First-principles data

dicobalt germanide (Pnma) was studied in r2SCAN, where its altermagnetic (AM) stabilisation energy ΔE = min(E$_{non}$-AM) − min(E$_{AM}$) equals -60.7 meV per magnetic atom.